Simulation summary

crystal, symmetry, method, result
hexagonal ScRhP, "P-62m, no. 189", DFT (r2SCAN), unit-cell volume (9 atoms) 135.5 Å³; volume per atom 15.05 Å³
orthorhombic Ta₃Al₅, "Pmmm, no. 47", DFT (PBEsol), conventional cell volume 127.9 Å³; number of atoms in the cell 8
tetragonal Ni₂CuAuSn₈, "I4/mmm, no. 139", DFT (PBEsol), unit-cell volume (Z = 2) 517.1 Å³; volume per atom 21.55 Å³
tetragonal ZrPt₈, "I4/mmm, no. 139", r2SCAN+SOC, cell volume 282.7 Å³; number of atoms in the cell 18; volume per atom 15.71 Å³
stannite-type CFTSe, -, DFT (r2SCAN), conventional cell volume (Z = 2) 367.5 Å³; volume per atom 22.97 Å³
rhombohedral PbMgF₆, "R-3, no. 148", r2SCAN+rVV10, "cell volume V (hexagonal axes, 24 atoms) 314.4 Å³"
rhombohedral nickel(II) bromide, "R-3m, no. 166", r2SCAN+rVV10, conventional cell volume (hexagonal axes) 209.6 Å³; number of formula units Z 3
rhombohedral scandium(III) telluride, "R-3m, no. 166", r2SCAN+rVV10, cell volume V (hexagonal axes) 449.4 Å³; number of atoms in the cell 15